First-principles data

Compound & Symmetry & System & Theory & Remark & Energy of formation [eV/atom] \\
\hline
Hf7TeO16 & P1 & - & DFT-r2SCAN & - & -3.43 \\
ordered Hf0.5Zr0.5Pd3 & P4/mmm, No. 123 & - & DFT (LDA) & doubtful: it includes the strain energy of another functional's geometry & -0.87 \\
K2WCl4F2 & C2/m, No. 12 & - & r2SCAN+U+rVV10 & - & -2.09 \\
Ac3ThBi4 & C2/m, No. 12 & - & DFT-r2SCAN & - & -1.17 \\
CsLa2AgSe4 & Cmcm, No. 63 & - & r2SCAN+rVV10 & - & -1.83 \\
Ti2Co4IrPt & P4/mmm, No. 123 & 1 + 1 superlattice & DFT-r2SCAN & - & -0.39 \\
Mn2.5Sc2.5Ge3 & P63/mcm, No. 193 & randomly mixed alloy & DFT-r2SCAN & - & -0.51 \\
TaAgAl2 & P4/mmm, No. 123 & - & DFT-r2SCAN & - & -0.13 \\
CuRu2PtZn & C2/c & - & DFT-PBEsol & - & 0.08 \\
Bi(SeO3)Br & P212121, No. 19 & - & DFT-r2SCAN & - & -1.01 \\
CuAl5O8 & F-43m, No. 216 & - & MACE-MPA-0 (machine-learned potential) & - & -2.78 \\
Ni16OS15 & P-6m2, No. 187 & - & DFT-r2SCAN & - & -0.49 \\
HfZr3W8 & R3m & - & DFT-r2SCAN & - & -0.14 \\
CaFe3O5 & Cmcm, No. 63 & - & r2SCAN+U & - & -2.03 \\
Sr4Ca4MgAg3 & P1 & - & DFT-r2SCAN & - & -0.15 \\
Zr6PtPd & Pm-3 & - & DFT-r2SCAN & - & -0.46 \\
PdSe & P42/mbc, No. 135 & - & RPBE & - & -0.28 \\
La6TiGe2S14 & P3, No. 143 & - & DFT-r2SCAN & - & -1.95 \\
SrEuAmNbO6 & P-1, No. 2 & - & DFT-r2SCAN & - & -3.19 \\
Ce2USe3S3 & P-62m, No. 189 & - & DFT-r2SCAN & - & -1.89 \\
Sc2MoO5 & C2/m, No. 12 & - & DFT-r2SCAN & - & -3.16 \\
Sr2RhH5 & I4mm & - & DFT-r2SCAN & - & -0.67 \\
CsLiSnS3 & P-1 & - & r2SCAN+rVV10 & - & -1.08 \\
ZrTaC2 & P4/nmm, No. 129 & - & DFT-r2SCAN & - & -0.85 \\
PtZn3 & I4/mmm, No. 139 & - & DFT-r2SCAN & - & -0.41 \\
Bi4B6O15 & C2/c, No. 15 & - & DFT-r2SCAN & - & -2.12 \\
Tm2S3 & P63/mcm, No. 193 & - & DFT-r2SCAN & - & -2.29 \\
Sc4Ni3Pt & R-3m, No. 166 & - & DFT-r2SCAN & - & -0.69 \\
ordered CuInTe1.5S0.5 & C2, No. 5 & - & r2SCAN+rVV10 & - & -0.39 \\
TiCoSi & P-62m, No. 189 & - & DFT-r2SCAN & - & -0.74 \\
CaCdHf2O6 & P21/m & - & DFT-r2SCAN & - & -3.21 \\
V5Ru2Rh & I4/mmm, No. 139 & - & DFT-r2SCAN & - & -0.34 \\